{"formula": "CdEr2S4 spinel", "xc": "r²SCAN+rVV10", "unit cell volume [Å³]": 1370, "number of formula units Z": 8, "volume per atom [Å³]": 24.46}
{"formula": "Li-Sr-Bi compound LiSrBi", "sg": "Pnma, orthorhombic", "xc": "DFT-r2SCAN", "conventional cell volume (Z = 4) [Å³]": 348.4}
{"formula": "Mn5P2Se2", "sg": "P-3m1, trigonal", "xc": "r²SCAN+rVV10", "volume of the conventional unit cell (9 atoms) [Å³]": 158.0}
{"formula": "CsRb3Gd4S8", "sg": "R-3m", "xc": "DFT-r2SCAN", "cell volume (hexagonal axes, 48 atoms) [Å³]": 1372, "volume per atom [Å³]": 28.58}